Calculated properties

According to HSE06+D3, ZnH(BF4) [C2/c] has a total magnetic moment of 0.00 μB per formula unit.